When YSn2Se4 (Cmcm) is calculated with r2SCAN+rVV10, the plasma frequency is 2.46 eV, the rms Fermi velocity is 4.17 ×10⁵ m/s, the resistivity times mean free path is 35.5 ×10⁻¹⁶ Ω m², the lowest plasma frequency is 2.31 eV, the highest plasma frequency is 2.60 eV and the resistivity times mean free path along best axis is 32.5 ×10⁻¹⁶ Ω m².

When CaAlSn (Pnma) is calculated with r2SCAN meta-GGA, the reflectance (450 nm) is 59 %, the reflectance (550 nm) is 51 %, the reflectance (633 nm) is 56 % and the reflectance (650 nm) is 57 %.